| compound | symmetry | system | theory | compression modulus [GPa] | lab value |
|---|---|---|---|---|---|
| Fe₂ThB₆ | Immm | - | r2SCAN meta-GGA | 227 | - |
| orthorhombic PdSi | - | - | r2SCAN meta-GGA | 163 | - |
| B1 AgCl | - | - | GGA-PBEsol | 57 | bulk modulus 44.5 GPa (single crystal, 260 K, from single-crystal elastic constants) |
| Ti2Ta3Al2C3 | R-3m | - | r2SCAN meta-GGA | 194 | - |
| ScOsSi | Pnma | - | r2SCAN meta-GGA | 180 | - |
| zinc-blende InP | F-43m | - | GGA-PBEsol | 67 | bulk modulus 71.1 GPa (zincblende, single crystal, 300 K, from measured elastic constants, ultrasonic wave velocities) |
| TlSeO₃F | P-1 | - | r2SCAN+rVV10 | 24 | - |
| RuTi₃H₈ | Pm-3m | - | r2SCAN meta-GGA | 163 | - |
| defect chalcopyrite Al₂HgSe₄ | - | - | PET-OMAD-S (machine-learned potential) | 36 | bulk modulus 66 GPa (defect chalcopyrite, second-order Birch-Murnaghan fit, high-pressure X-ray diffraction) |
| MgZnO2 | P3m1 | - | GGA-PBEsol | 133 | - |
| LiThSi | I4/mmm | - | r2SCAN meta-GGA | 43 | - |
| face-centered cubic Pb | - | at p = 2 GPa | GGA-PBEsol | 57 | Pb (Fm-3m) at ambient pressure: bulk modulus 42 GPa (adiabatic) |